DFT results

When Eu₃In₂P₄ in Pnnm, #58 is calculated with PBE, the cell volume V (18 atoms) is 453.6 Å³ and the volume per atom is 25.20 Å³.
We ran PET-OMat-S (machine-learned potential) on Zn₂SiGePAs₃ in P1, #1 and found that its cell volume V is 176.7 Å³ and its number of formula units Z is 1.
When Na₂SnZrSe₄ in P2/m, #10 is calculated with LDA, the volume of the unit cell (8 atoms) is 188.7 Å³.
When PtCo₃Si₄ in Amm2, #38 is calculated with MACE-MPA-0 (machine-learned potential), the volume of the unit cell is 191.9 Å³ and the number of formula units Z is 2.
When Sc₄FeZnAlGa in R3m, #160 is calculated with r2SCAN, the unit-cell volume (hexagonal axes, 24 atoms) is 427.0 Å³.
We ran r2SCAN on BaIr4Se8 in C2/m and found that its volume of the conventional unit cell is 558.0 Å³, its number of formula units Z is 2 and its volume per atom is 21.46 Å³.
When Li₂Ag₅In in I4/mmm, #139 is calculated with r2SCAN, the unit cell volume is 273.8 Å³ and the number of formula units Z is 2.
We ran r2SCAN+rVV10 on Ca₂BrCl₃ in P2₁, #4 and found that its unit cell volume is 314.0 Å³ and its number of formula units Z is 2.